Simulation summary

According to r2SCAN+rVV10, Cs2AgPuCl6 (Fm-3m) has a conventional cell volume of 1246 Å³ and a number of formula units Z of 4.